With r2SCAN+rVV10 shifted to the HSE06 gap, we obtain for C$_{13}$H$_{14}$O$_6$ (space group P-1) a zero-frequency electronic refractive index of 1.70, an ε$_∞$ of 2.88, a real part of the complex refractive index at 589 nm of 1.74, a zero-frequency electronic birefringence Δn(0) of 0.325, a Δn at 589 nm of 0.366 and an Abbe coefficient of 24.
With DFT-r2SCAN, we obtain for D03 Fe$_3$Ge a nearest-neighbour Fe–Fe distance of 2.49 Å and a Fe–Ge nearest-neighbor distance of 2.49 Å.
With r2SCAN+rVV10, we obtain for YInGa2Cl6 (space group R3) an Y–Cl nearest-neighbor distance of 2.63 Å, a Ga–Cl nearest-neighbor distance of 2.80 Å and an In–Cl nearest-neighbor distance of 3.02 Å.
Calculations on RbBa$_2$NpS$_5$ (space group Immm) with r2SCAN+rVV10 yield a 4p-projected electron count per Rb site in the occupied bands of 6.0, a centroid of the occupied Rb 4p PDOS (E$_{VBM}$ = 0) of -10.81 eV, a 5p-projected electron count per Ba site in the occupied bands of 6.0, a centroid of the occupied Ba 5p PDOS (E$_{VBM}$ = 0) of -12.57 eV, a 6d-projected electron count per Np site in the occupied bands of 2.7 and a 5f-projected electron count per Np site in the occupied bands of 3.9.
Calculations on TaPd (space group P4/nmm) with DFT-PBEsol yield a phonon resistivity ρ$_{ph}$ perpendicular to c at T = 300 K of 13.12 μΩ cm, a ρ$_c$ (phonon-limited, 300 K) of 24.64 μΩ cm, an electron-phonon coupling strength λ of 0.382 and an average distance an electron travels between collisions at 300 K of 8.508 nm.
Calculations on Fe2NiU (space group P4/mmm) with DFT-r2SCAN yield a volume magnetization μ$_{0M}$ of 0.34 T and a spin polarization at the Fermi level of -87 %.
With r2SCAN+rVV10, we obtain for BaHf$_4$Se$_8$ (space group R-3m) an abs. cross section per particle volume (small sphere in water, 400–700 nm) of 12 μm²/μm³ and an abs. cross section per particle volume (small sphere in water, 700–1350 nm) of 12 μm²/μm³.
With DFT-r2SCAN, we obtain for Ba$_3$Y$_2$Cu$_2$PtO$_{10}$ (space group C2/m) an average electron effective mass of 26.00 mₑ.